DFT results

r2SCAN meta-GGA run on zinc monoxide, nitrogen–vacancy complex (NO–VO) finished: lowest energy found relative to the nearest pair (charge +1, 4.56 Å apart) = 0.31 eV